First-principles data

Calculations on La₅Fe₂Nb₂Si₂N₇ (I4/mmm) (double counting: fixed, bands: r2scan, kelvin: 600) with r2SCAN+DMFT at 600 K with a fixed double counting yield a magnetic ions' share of the states at the poorer edge of the gap by DMFT, taken as 0 if there is no gap or a wide band sets it of 0.00 %.
With r2SCAN, we obtain for Co2Ni4Rh3 (P-1) a theoretical band gap of 0.00 eV.
Calculations on KGaSi3O8 (P-1) with r2SCAN yield an electron mass (at 5° from c) of 0.50 m_e, an electron mass (at 6° from the normal to the bc plane) of 0.51 m_e and an electron mass (at 23° from b) of 0.53 m_e.
With r2SCAN, we obtain for the (010) surface of SrOsO3 (Pnma) (ending in SrO over O) a work function of 1.51 eV.
Calculations on wolframite indium niobate with r2SCAN yield a r2SCAN gap without the coupling of 3.77 eV.
Calculations on CsGaCdBr6 (P312) with HSE06 yield a theoretical band gap of 3.71 eV.
With PBEsol, we obtain for ZrTaNb₂N₄ (P3m1) (remark: without LO-TO splitting) a top optical phonon of 667 cm-1.
Calculations on a (010)-oriented surface of Al₂Cu (P2₁/m) (slab thickness = 5.6 Å) with HSE06 yield a density of states within about 0.2 eV of the Fermi level of 0.305 states/eV per atom.